DFT results

Q: What does r²SCAN give for Pt3Nb5 (space group #65)?
A: The bandwidth of hyperbolic dispersion is 0.00 eV and the average interband ε₂ between 800 and 2500 nm is 65.

Task: estimate the r²SCAN result for Rh2Cu (space group C2/m).
Answer: volume 13.2 Å³/atom

Q: What does r²SCAN give for Mg3Yb4H14 (space group #189)?
A: The band-gap shift per unit pressure is -16.9 meV/GPa, the theoretical derivative of the band gap with respect to ln V is 0.97 eV, the theoretical rate of change of the minimum vertical gap with the natural logarithm of volume is 0.95 eV and the bulk modulus (K) is 57.2 GPa.

Task: estimate the r2SCAN+U result for BiNiO(AsO4) (space group P-1).
Answer: Bi 6s orbital occupancy per atom 1.7, mean energy of the filled bismuth 6s states measured from the valence band edge -8.21 eV, Bi 6p orbital occupancy per atom 1.4, mean energy of the filled bismuth 6p states measured from the valence band edge -3.61 eV, Ni 3d orbital occupancy per atom 8.2 and mean energy of the filled nickel 3d states measured from the valence band edge -2.30 eV

Q: What does r²SCAN give for GaInMg2Ba (space group #107)?
A: The plasma frequency is 4.6 eV, the root-mean-square Fermi velocity is 0.74 ×10⁶ m/s, the N_↑(EF) + N_↓(EF) is 0.41 per eV per atom, the electron–phonon mass-enhancement parameter λ is 0.33, the transport e-ph coupling strength (λtr) is 0.32 and the phonon energy ħω where cumulative λtr(ω) reaches λtr/2 is 11 meV.

Task: estimate the r²SCAN result for Ag2La3N (space group #65).
Answer: N 2p orbital occupancy per atom 3.9 and centroid of the occupied N 2p PDOS (EF = 0) -3.00 eV

Q: What does HSE06 + spin-orbit coupling give for hole-type charge carriers in Sb2S3 (space group #166)?
A: The peak thermoelectric power factor per relaxation time at 300 K is 24 ×10¹⁰ W/(m K² s), the peak thermoelectric power factor per relaxation time at 600 K is 66 ×10¹⁰ W/(m K² s) and the peak thermoelectric power factor per relaxation time at 900 K is 97 ×10¹⁰ W/(m K² s).

Q: What does r²SCAN give for the (010) surface of InAl2NAs2 (space group Cm) (7.5 Å film)?
A: The theoretical E_gap is 1.49 eV.

Q: What does r2SCAN+U give for Ti2NbO6 (space group P-31m)?
A: The hull distance is 50 meV/atom and the theoretical density is 4.90 g/cm^3.

Q: What does PBEsol+SOC give for Al2Cu4NbTi (space group #123) (superlattice, 1/1 stacking)?
A: The net magnetic moment μ is 0.08 μB per atom.

Q: What does HSE06 give for NbZnLaSrO6 (space group #1) (remark: doubtful)?
A: The theoretical E_gap is 5.03 eV.

Task: estimate the DD-RSH-CAM with spin-orbit coupling result for BaLu2O4 (space group Pnma).
Answer: theoretical Eg^dir − Eg (DD-RSH-CAM) 0.00 eV

Q: What does r²SCAN give for PtMgF6 (space group #148) (at a temperature of 300 K)?
A: The a-axis lattice thermal conductivity of a single 100 nm grain is 6.4 W/m·K, the lattice thermal conductivity κL of an individual 100 nm crystallite along the b axis is 6.4 W/m·K and the grain-interior phonon thermal conductivity parallel to c at 100 nm grain size is 8.6 W/m·K.

Q: What does HSE06 give for V on Li's site in Li4WO5 (space group P-1) (site 2i at 0.07 0.19 0.7) (remark: further charges may be stable)?
A: The trap level Et − Ev (4+/3+) is 1.65 eV, the trap depth Ec − Et (4+/3+) is 3.41 eV, the trap level Et − Ev (3+/2+) is 2.15 eV, the trap depth Ec − Et (3+/2+) is 2.91 eV, the trap level Et − Ev (2+/+) is 3.51 eV and the trap depth Ec − Et (2+/+) is 1.55 eV.

Q: What does HSE06 with spin-orbit coupling give for defect chalcopyrite Ga2ZnS4?
A: The DOS effective mass of electrons in the n region is 0.29 mₑ and the theoretical smallest vertical gap relative to the band gap Eg is 0.00 eV.

Task: estimate the r²SCAN result for Al4Pt3MgCa2 (space group #115).
Answer: main component Vzz of the EFG tensor at Ca 1.97 ×10²¹ V/m², asymmetry parameter η of the Ca EFG tensor 0.23, magnitude of the Ca quadrupole coupling constant 1.94 MHz, highest NQR transition frequency for Ca 0.414 MHz, main component Vzz of the EFG tensor at Mg 0.30 ×10²¹ V/m² and asymmetry parameter η of the Mg EFG tensor 0.00

Q: What does PBEsol give for GaNi2Eu (space group #194)?
A: The bulk modulus K is 73 GPa.

Q: What does HSE06 + spin-orbit coupling give for hole-type charge carriers in alpha-GaGeTe?
A: The thermopower at 600 K for a doping level of 1e+18 cm⁻³ is 430 uV/K, the thermopower at 600 K for a doping level of 1e+19 cm⁻³ is 240 uV/K and the thermopower at 600 K for a doping level of 1e+20 cm⁻³ is 92 uV/K.

Task: estimate the r²SCAN result for CaAg2Se2O6 (space group #12).
Answer: electron effective mass at 21° from the normal to the ab plane 0.43 mₑ, effective electron mass in the b direction 1.1 mₑ and me* (7° from [10−1]) 1.2 mₑ

Task: estimate the HSE06 + spin-orbit coupling result for CB electrons in Sr2GeSe4 (space group #40).
Answer: thermopower at 600 K for a doping level of 1e+18 cm⁻³ -480 uV/K, thermopower at 600 K for a doping level of 1e+19 cm⁻³ -285 uV/K and thermopower at 600 K for a doping level of 1e+20 cm⁻³ -116 uV/K

Q: What does r²SCAN give for AlInNi6 (space group #123)?
A: The ΔEf is -0.23 eV atom⁻¹.

Task: estimate the r2SCAN with HSE06 band edges result for Nb vacancy in Nb2Ir2GaSb (space group I-42d).
Answer: no. of unpaired electrons for defect charge +1 0.00 and no. of unpaired electrons for defect charge 0 1

Task: estimate the LDA result for Al4NP2Sb (space group #115).
Answer: lowest ω_opt(Γ) (< 0 if imaginary) 63.92 cm⁻¹

Task: estimate the HSE06 result for BiAgPtPd (space group #216).
Answer: theoretical E_gap 0.00 eV